DFT (r2SCAN) predicts that Bi2O6U (P-3m1, No. 164) has a unit-cell volume of 125.0 Å³ and a number of atoms in the cell of 9.

DFT (PBE) gives Mn3Ru2Ge3 (Cmcm) a unit cell volume of 497.6 Å³, a number of formula units Z of 4 and a volume per atom of 15.55 Å³.

DFT (PBEsol) predicts that CdPbS3Sn (Imm2, No. 44) has a unit cell volume of 277.6 Å³ and a number of atoms in the cell of 12.

PET-OMAD-S (machine-learned potential) predicts that WMoO6 (P4/mmm) has a unit cell volume of 109.7 Å³, a number of formula units Z of 1 and a volume per atom of 13.71 Å³.

r2SCAN+U predicts that Ba2FeO6Zr (R-3m, No. 166) has a unit cell volume (hexagonal axes, Z = 6) of 813.6 Å³.

DFT (PBEsol) predicts that Br2CdCl2Li2 (Cmmm, No. 65) has a unit cell volume (14 atoms) of 307.6 Å³ and a volume per atom of 21.97 Å³.

DFT (PBEsol) gives hcp Y (P6_3/mmc, No. 194) a unit cell volume of 62.55 Å³ and a number of atoms in the cell of 2.

PW91 predicts that vacancy-ordered double perovskite Cl6Cs2Sn has a unit cell volume (Z = 4) of 1226 Å³.